Simulation summary

HSE gives BaSr3SeTe3 (Amm2) a cell volume of 596.9 Å³ and a number of formula units Z of 2.

r2SCAN+rVV10 gives Rb3Zr2I6Br (C2/c) a unit cell volume (Z = 8) of 3756 Å³ and a volume per atom of 39.12 Å³.

r2SCAN+rVV10 predicts that Ba4SiSb4 (P42/nmc) has a unit-cell volume (18 atoms) of 702.0 Å³.

GGA-PBE predicts that TiSi3O8 (R3m) has a cell volume (hexagonal axes, 36 atoms) of 685.5 Å³ and a volume per atom of 19.04 Å³.

GGA-PBEsol gives Cd3SSe2 (I4/mmm) a unit cell volume (12 atoms) of 258.8 Å³.

r²SCAN predicts that ZnHf2S4 (P-4m2) has a volume of the unit cell (Z = 4) of 562.8 Å³.

OFR2 predicts that Pb2Sn2S3Te (Cm) has a unit cell volume (16 atoms) of 428.9 Å³.

r2SCAN+SOC gives Pd3Tl2Se2 (R-3m) a cell volume V (hexagonal axes) of 443.3 Å³ and a number of atoms in the cell of 21.

PET-OMAD-S (machine-learned potential) gives WS3 (P-421m) a unit cell volume of 399.5 Å³, a number of atoms in the cell of 16 and a volume per atom of 24.97 Å³.

GGA-PBEsol gives TiLi (P4/nmm) (remark: doubtful) a unit-cell volume (Z = 2) of 71.58 Å³.

r²SCAN predicts that Sr2MoWO6 (P-1) has a cell volume of 126.0 Å³ and a number of formula units Z of 1.

r2SCAN+D3(BJ) predicts that CdI2-type HfS2 has a conventional cell volume of 67.05 Å³ and a number of formula units Z of 1.